DFT results

Formula & Functional & Remark & Average Born effective charge of Na [e] & Average Born effective charge of O [e] & Average Born effective charge of Si [e] \\
\hline
an amorphous solid of 20.0% Na2O, 80.0% SiO2 by moles & r2SCAN+rVV10 & a learned potential made the glass & 1.06 & -1.58 & 3.03 \\